With DFT (r2SCAN), we obtain for Mg3Au2Ag [P4/mmm] a phonon-induced electrical resistivity parallel to the basal plane at 300 K of 6.018 uOhm cm, a phonon resistivity ρph parallel to c at T = 300 K of 6.600 uOhm cm, a λ of 0.342 and an electronic mean free path ℓ at 300 K of 16.67 nm.